Simulation summary

Crystal	Symmetry	Case	Theory	Result
Bi3Pb2K4Sb	Cm	-	DFT-r2SCAN	electronic density of states near the Fermi level (within about 0.4 eV) 0.425 states/eV per atom; highest Γ-point phonon frequency of the simulation cell 142.1 cm⁻¹; mixing enthalpy with respect to Ibam K2PbSb2 and Ibam K2PbBi2 0.504 meV atom⁻¹
Ru2NiGa3	P4/mmm	-	optB86b-vdW	electronic density of states near the Fermi level (within about 0.4 eV) 0.601 states/eV per atom
Ni4Zr3Ge4	Immm	+3% shear strain between [100] and [010]	AM05	electronic density of states near the Fermi level (within about 0.4 eV) 0.446 states/eV per atom
AgZn3Pt4La2	C222	-	DFT-HSE06	electronic density of states near the Fermi level (within about 0.4 eV) 0.353 states/eV per atom; highest Γ-point phonon frequency of the simulation cell 189.1 cm⁻¹; mixing enthalpy with respect to I4/mmm LaPt2Zn2 and I4/mmm LaPt2Ag2 2.565 meV atom⁻¹
Ga6Cu5ScSi	Cm	close pair	BLYP	electronic density of states near the Fermi level (within about 0.4 eV) 0.281 states/eV per atom
SnCu3	P6_3/mmc	tungsten-for-tin substitution (WSn), 25% W	rMS-RPBEl	electronic density of states near the Fermi level (within about 0.4 eV) 0.435 states/eV per atom
CaSrAu4	C2/m	-	HISS	electronic density of states near the Fermi level (within about 0.4 eV) 0.275 states/eV per atom
HfZr5N6	P-6m2	neutral Hf vacancy, 48-atom cell	DFT-PBEsol	electronic density of states near the Fermi level (within about 0.4 eV) 0.265 states/eV per atom